DFT results

Task: estimate the r²SCAN result for Y2AgAu2 (space group P4/mbm, no. 127).
Answer: L* (CIELAB colour) 80, a* value 2, colour coordinate b* 20 and CIELAB chroma C* 20

Task: estimate the r²SCAN result for BaIn(BF4)F2 (space group P1, no. 1) (remark: signs depend on the cell's orientation).
Answer: lattice-mediated part of the Pockels coefficient r33 -2.99 pm/V, lattice-mediated part of the Pockels coefficient r21 -1.84 pm/V, lattice-mediated part of the Pockels coefficient r31 1.07 pm/V, lattice-mediated part of the Pockels coefficient r32 -1.24 pm/V, lattice-mediated part of the Pockels coefficient r22 1.33 pm/V and lattice-mediated part of the Pockels coefficient r12 1.13 pm/V